Computed values

tetragonal Ni1 Zr2 (space group I4/mcm, no. 140) was studied in PBE, where its density of states within about 0.2 eV of the Fermi level equals 1.087 states/eV per atom.